With r²SCAN, harmonic, we obtain for defect chalcopyrite ZnGa2S4 (I-4) a ratio of the frequencies just above and just below the lowest phonon gap in r2SCAN (1 for a gapless spectrum) of 1.2, a zero-point energy (r2SCAN) of 42.4 meV atom⁻¹ and an entropy of lattice vibrations at 298 K at the r2SCAN level of 195.3 J/(mol K).